DFT results

hybrid DFT (HSE06) gives orthorhombic zinc metagermanate (space group Pnma) a volume of the conventional unit cell of 184.8 Å³ and a number of atoms in the cell of 20.
PET-MAD-S 1.6+D3(BJ) (machine-learned potential) gives monoclinic AlBN2 (space group Cm) a volume of the conventional unit cell (16 atoms) of 128.4 Å³.
DFT (r2SCAN) predicts that SrLaRh2N2 (space group P-4m2) has a volume of the conventional unit cell (6 atoms) of 109.7 Å³.
DFT (r2SCAN) predicts that Ba3YN3 (space group Cm) has a volume of the conventional unit cell (Z = 22) of 4244 Å³.
SevenNet-0 (machine-learned potential) gives trigonal TaSiC2 (space group P3m1) a volume of the conventional unit cell (Z = 3) of 146.0 Å³.
PBEsol+D3(BJ) gives tetragonal ordered Cd0.2Zn0.8S0.4Se0.6 (space group I-4m2) a volume of the conventional unit cell (20 atoms) of 440.8 Å³.
DFT (LDA) predicts that monoclinic CIPS (space group Cc) has a volume of the conventional unit cell (40 atoms) of 775.6 Å³ and a volume per atom of 19.39 Å³.
DFT (r2SCAN) gives triclinic ordered Ta0.75Nb0.25AsO (space group P1) a volume of the conventional unit cell (12 atoms) of 187.4 Å³.
DFT (r2SCAN) predicts that rhombohedral B3AsS6 (space group R3) has a volume of the conventional unit cell (hexagonal axes, 30 atoms) of 857.1 Å³.
DFT (r2SCAN) gives triclinic As8O11 (space group P1) a volume of the conventional unit cell (19 atoms) of 329.7 Å³.
r2SCAN+U predicts that hexagonal Co3ZrO5 (space group P6_3mc) has a volume of the conventional unit cell of 215.1 Å³ and a number of atoms in the cell of 18.
DFT (PBE) gives tetragonal GaScN2 (space group P-4m2) a volume of the conventional unit cell of 52.94 Å³ and a number of formula units Z of 1.
DFT (PBEsol) gives LiCN (space group Pnma) a volume of the conventional unit cell of 208.6 Å³ and a number of formula units Z of 4.
DFT (PBEsol) predicts that cubic sodium nickel fluoride (space group Pm-3m) has a volume of the conventional unit cell (Z = 1) of 59.94 Å³ and a volume per atom of 11.99 Å³.
DFT (r2SCAN) predicts that orthorhombic In3AsSe3 (space group Pmm2) has a volume of the conventional unit cell of 210.4 Å³ and a number of atoms in the cell of 7.
r2SCAN+U predicts that monoclinic MnCr3V4O16 (space group P2/m) has a volume of the conventional unit cell (24 atoms) of 277.9 Å³.